Simulation summary

Calculations on S vacancy in CdS [P63mc] (site 2a at 0 0 0.19, in the growth that favours it most) with r2SCAN+rVV10 with HSE06 band edges yield a defect formation enthalpy with the Fermi energy at midgap of 1.30 eV. With r2SCAN with HSE06 band edges, we obtain for a H_i center in ordered Hf0.5Zr0.5O2 [P-1] (at the chemical potential limit most favorable to the defect) a defect formation enthalpy with the Fermi energy at midgap of 0.83 eV. Calculations on a F_Te center in tetradymite-type Bi2Te2Se [R-3m] (at the chemical potential limit most favorable to the defect) with r2SCAN+rVV10 with HSE06 band edges (remark: further charges may be stable) yield a defect formation enthalpy with the Fermi energy at midgap of 0.74 eV. Calculations on a V_S center in InMgYS4 [Imma] (Wyckoff position 8h (0, 0.02, 0.25), at the chemical potential limit most favourable to the defect) with r2SCAN with HSE06 band edges (remark: further charges may be stable) yield a defect formation enthalpy with the Fermi energy at midgap of 0.24 eV. With r2SCAN with HSE06 band edges, we obtain for a Sc_Y center in yttrium scandate [P63cm] (growth environment in which the defect forms most readily, lattice site 4b (1/3, 2/3, 0.04)) a defect formation enthalpy with the Fermi energy at midgap of 0.53 eV. With r2SCAN+rVV10 with HSE06 band edges, we obtain for P on Te's site in zinc-blende CdTe [F-43m] (in the growth that favours it most) a defect formation enthalpy with the Fermi energy at midgap of 0.51 eV. With r2SCAN+rVV10 with HSE06 band edges, we obtain for a Co_Sn center in stannite SnHgCu2Te4 (at the chemical potential limit most favorable to the defect) a defect formation enthalpy with the Fermi energy at midgap of 1.03 eV. With r2SCAN with HSE06 band edges, we obtain for Co on Ti's site in rutile TiO2 [P42/mnm] (in the growth that favours it most) a defect formation enthalpy with the Fermi energy at midgap of 0.67 eV. With r2SCAN+rVV10 with HSE06 band edges, we obtain for a La_Ba center in MgBa2As2 [Cmc21] (4a (0, 0.04, 0), allowed μi giving the lowest defect ΔHf) a defect formation enthalpy with the Fermi energy at midgap of -0.19 eV. With r2SCAN with HSE06 band edges, we obtain for a N_F center in Sr2BN2F [Pnma] (at the chemical potential limit most favorable to the defect) (remark: further charges may be stable) a defect formation enthalpy with the Fermi energy at midgap of 2.68 eV. Calculations on an O_i center in Hf2ON2 [P1] (at the chemical potential limit most favorable to the defect) with r2SCAN with HSE06 band edges yield a defect formation enthalpy with the Fermi energy at midgap of 2.05 eV. With r2SCAN with HSE06 band edges, we obtain for a V_Ga center in BiGaPt2Zr2 [I-42d] (at the chemical potential limit most favorable to the defect) (remark: further charges may be stable) a defect formation enthalpy with the Fermi energy at midgap of 3.17 eV. With r2SCAN+rVV10 with HSE06 band edges, we obtain for a V_Te center in GaAgTeS [I212121] (at the chemical potential limit most favorable to the defect) (remark: further charges may be stable) a defect formation enthalpy with the Fermi energy at midgap of 1.88 eV. With r2SCAN+rVV10 with HSE06 band edges, we obtain for a V_S center in ordered SrSe0.75S0.25 [R-3m] (at the chemical potential limit most favorable to the defect) (remark: further charges may be stable) a defect formation enthalpy with the Fermi energy at midgap of -0.56 eV. With r2SCAN with HSE06 band edges, we obtain for a N_P center in zinc-blende aluminum phosphide (at the chemical potential limit most favorable to the defect) a defect formation enthalpy with the Fermi energy at midgap of 1.71 eV. With r2SCAN with HSE06 band edges, we obtain for Eu on Ag's site in AgAlO2 [P63/mmc] (in equilibrium with the phases into which the crystal would decompose) (remark: further charges may be stable) a defect formation enthalpy with the Fermi energy at midgap of 4.39 eV. With r2SCAN with HSE06 band edges, we obtain for a Li_Zn center in ordered Cd0.8Zn0.2S [R3m] (at the chemical potential limit most favorable to the defect) a defect formation enthalpy with the Fermi energy at midgap of 0.02 eV. With r2SCAN with HSE06 band edges, we obtain for a Cl_O center in alpha-magnesium sulfate (8g site at (0.23, 0.46, 0.25), under growth conditions most favorable to the defect) a defect formation enthalpy with the Fermi energy at midgap of 2.78 eV. With r2SCAN with HSE06 band edges, we obtain for Si on Al's site in CaAlTaO5 [C2/c] (in the growth that favours it most) (remark: further charges may be stable) a defect formation enthalpy with the Fermi energy at midgap of -1.26 eV. Calculations on a Mg_Ba center in barium magnesium tantalate [P-3m1] (1a (0, 0, 0), allowed μi giving the lowest defect ΔHf) with r2SCAN with HSE06 band edges yield a defect formation enthalpy with the Fermi energy at midgap of 1.74 eV. Calculations on F on S's site in Zn3P2S8 [P-4n2] (site 8i at 0.03 0.24 0.37, in the growth that favours it most) with r2SCAN with HSE06 band edges yield a defect formation enthalpy with the Fermi energy at midgap of 1.47 eV. Calculations on a S_C center in boron carbide [Cm] (2a (0.2, 0, 0.99), allowed μi giving the lowest defect ΔHf) with r2SCAN with HSE06 band edges yield a defect formation enthalpy with the Fermi energy at midgap of 5.35 eV. Calculations on a substitutional erbium impurity at the copper site in tetragonal Cu2BeSnSe4 [No. 82] (2a position (0, 0, 0), optimal growth conditions for forming this defect) with r2SCAN with HSE06 band edges (remark: further charges may be stable) yield a defect formation enthalpy with the Fermi energy at midgap of 2.44 eV. With r2SCAN with HSE06 band edges, we obtain for an In_Zn center in Au2ZnF8 [P21/c] (at the chemical potential limit most favorable to the defect) (remark: further charges may be stable) a defect formation enthalpy with the Fermi energy at midgap of 0.41 eV.